DFT results

Calculations on Co3OF5 (space group P21) with r2SCAN+U yield an energy above the hull (EAH) of 51 meV/atom and a crystallographic density D_x of 4.71 g/cm3.
Calculations on CaFeCmHfO₆ (space group F4̄3m, cubic) with r2SCAN+U yield an energy above the hull (EAH) of 231 meV/atom, a crystallographic density D_x of 8.12 g/cm3, a M_tot of 0.00 μB per formula unit and a heat of formation with spin-orbit effects included of -2.986 eV atom⁻¹.
With DFT (r2SCAN), we obtain for FeCr₂SeS₃ (space group Cm, monoclinic) an energy above the hull (EAH) of 33 meV/atom, an E_coh of 4.13 eV atom⁻¹ and a crystallographic density D_x of 4.51 g/cm3.
Calculations on Pb₄RhSb₃O₁₃ (space group R3m, rhombohedral) with DFT (r2SCAN) yield an energy above the hull (EAH) of 0.0 meV/atom, an E_coh of 4.36 eV atom⁻¹, a crystallographic density D_x of 8.60 g/cm3 and a heat of formation with spin-orbit effects included of -1.377 eV atom⁻¹.
With r2SCAN+rVV10, we obtain for RbAg₂PS₄ (space group I4̄2m, tetragonal) an energy above the hull (EAH) of 0.0 meV/atom, an E_coh of 3.47 eV atom⁻¹ and a crystallographic density D_x of 4.20 g/cm3.
With r2SCAN+rVV10, we obtain for C₁₂H₁₂IN₃O (space group P1̄, triclinic) an energy above the hull (EAH) of 248 meV/atom, an E_coh of 4.87 eV atom⁻¹, a crystallographic density D_x of 1.94 g/cm3 and a heat of formation with spin-orbit effects included of -0.068 eV atom⁻¹.
Calculations on the strontium aluminum vanadium oxide Sr₂AlVO₆ (space group Fm3̄m, cubic) with DFT (r2SCAN) yield an energy above the hull (EAH) of 78 meV/atom, an E_coh of 6.01 eV atom⁻¹ and a crystallographic density D_x of 5.30 g/cm3.
With r2SCAN+rVV10, we obtain for C₂₂H₁₆N₂ (space group P1̄, triclinic) an energy above the hull (EAH) of 296 meV/atom, an E_coh of 5.27 eV atom⁻¹ and a crystallographic density D_x of 1.30 g/cm3.
Calculations on RbIn2PuI6 (space group R3) with r2SCAN+rVV10 yield an energy above the hull (EAH) of 67 meV/atom, an E_coh of 2.92 eV atom⁻¹, a crystallographic density D_x of 4.70 g/cm3 and a heat of formation with spin-orbit effects included of -1.041 eV atom⁻¹.
With r2SCAN+rVV10, we obtain for TaHI6 (space group P-1) an energy above the hull (EAH) of 26 meV/atom, an E_coh of 2.79 eV atom⁻¹, a crystallographic density D_x of 5.57 g/cm3 and a heat of formation with spin-orbit effects included of -0.361 eV atom⁻¹.
Calculations on the cesium potassium titanium bromide CsKTi₂Br₈ (space group P1̄, triclinic) with r2SCAN+U+rVV10 yield an energy above the hull (EAH) of 108 meV/atom and a crystallographic density D_x of 3.46 g/cm3.
Calculations on the sodium copper iron oxide Na₄Cu₃FeO₈ (space group R3̄m, rhombohedral) with r2SCAN+U yield an energy above the hull (EAH) of 38 meV/atom and a crystallographic density D_x of 4.75 g/cm3.
Calculations on Mg₃PN (space group P4/mbm, tetragonal) with DFT (r2SCAN) yield an energy above the hull (EAH) of 0.0 meV/atom, an E_coh of 3.55 eV atom⁻¹ and a crystallographic density D_x of 2.73 g/cm3.
Calculations on the lithium thallium tantalum sulfide LiTl₂TaS₄ (space group C2, monoclinic) with r2SCAN+rVV10 yield an energy above the hull (EAH) of 52 meV/atom, an E_coh of 4.31 eV atom⁻¹, a crystallographic density D_x of 5.78 g/cm3 and a heat of formation with spin-orbit effects included of -0.898 eV atom⁻¹.
With r2SCAN+rVV10, we obtain for Na₅SbS₄Br₂ (space group Amm2, orthorhombic) an energy above the hull (EAH) of 37 meV/atom, an E_coh of 3.17 eV atom⁻¹, a crystallographic density D_x of 2.73 g/cm3 and a heat of formation with spin-orbit effects included of -1.189 eV atom⁻¹.
With DFT (r2SCAN), we obtain for the calcium yttrium tantalum nitride Ca₂YTaN₄ (space group P2/m, monoclinic) an energy above the hull (EAH) of 60 meV/atom, an E_coh of 5.96 eV atom⁻¹, a crystallographic density D_x of 6.31 g/cm3 and a heat of formation with spin-orbit effects included of -1.538 eV atom⁻¹.
With r2SCAN+rVV10, we obtain for Pb(NH₃)₂Cl₂ (space group C2/m, monoclinic) an energy above the hull (EAH) of 9 meV/atom, an E_coh of 3.34 eV atom⁻¹, a crystallographic density D_x of 3.11 g/cm3 and a heat of formation with spin-orbit effects included of -0.647 eV atom⁻¹. As measured, Pb(NH3)2Cl2 (phase not stated) has a formation enthalpy of -544.8 kJ/mol.
Calculations on Ba3CaU2O9 (space group P-3m1) with r2SCAN+U yield an energy above the hull (EAH) of 0.0 meV/atom and a crystallographic density D_x of 7.05 g/cm3.
Calculations on α-PbO2-type MgH₂ with DFT (r2SCAN) yield an energy above the hull (EAH) of 0.0 meV/atom, an E_coh of 2.39 eV atom⁻¹ and a crystallographic density D_x of 1.47 g/cm3. Measurements on MgH2 (P42/mnm) find a cohesive energy of 658.3 kJ/mol, or 2.274 eV per atom (298.15 K, atomisation enthalpy at 298 K). Measurements on MgH2 (tetragonal, P42/mnm) find a density of 1.45 g/cm³ (298 K).
Calculations on the lithium hafnium oxide Li₂HfO₃ (space group C2/c, monoclinic) with DFT (r2SCAN) yield an energy above the hull (EAH) of 0.0 meV/atom, an E_coh of 6.01 eV atom⁻¹, a crystallographic density D_x of 6.70 g/cm3 and a heat of formation with spin-orbit effects included of -3.005 eV atom⁻¹. When it is measured, the formation enthalpy is -1774 kJ/mol (monoclinic, 298 K). When Li2HfO3 (Cc) is measured, the density is 6.54 g/cm³ (directly measured, not X-ray density).
With DFT (r2SCAN), we obtain for Bi₆SeO₁₂ (space group R3̄, rhombohedral) an energy above the hull (EAH) of 103 meV/atom, an E_coh of 3.77 eV atom⁻¹, a crystallographic density D_x of 8.81 g/cm3 and a heat of formation with spin-orbit effects included of -0.970 eV atom⁻¹.
With DFT (r2SCAN), we obtain for Ba4Ta2WO12 (space group R3m) an energy above the hull (EAH) of 0.0 meV/atom, an E_coh of 6.65 eV atom⁻¹, a crystallographic density D_x of 7.87 g/cm3 and a heat of formation with spin-orbit effects included of -3.168 eV atom⁻¹.
With r2SCAN+rVV10, we obtain for GaAtCl (space group C2/m, monoclinic) an energy above the hull (EAH) of 5 meV/atom, a crystallographic density D_x of 4.99 g/cm3 and a heat of formation with spin-orbit effects included of -0.737 eV atom⁻¹.
Calculations on C₆H₁₈HgMnN₄Sb₂Se₅ (space group P1̄, triclinic) with r2SCAN+rVV10 yield an energy above the hull (EAH) of 70 meV/atom, an E_coh of 3.78 eV atom⁻¹, a crystallographic density D_x of 3.75 g/cm3 and a heat of formation with spin-orbit effects included of -0.244 eV atom⁻¹.